crystal	space group	theory	remark	result
Ba2Mn2Ni2Sb3As	C2	HSE	doubtful	unit cell volume 507.1 Å³; number of formula units Z 2
NaHg2GaO4	I-42m	MACE-MPA-0+D3(BJ) (machine-learned potential)	-	unit cell volume 250.2 Å³; number of atoms in the cell 16
Sn3Ge4	C2/m	GGA-PBEsol	-	unit cell volume (28 atoms) 777.0 Å³; volume per atom 27.75 Å³
MoCuO4	Cmmm	r²SCAN	-	unit cell volume 133.6 Å³; number of formula units Z 2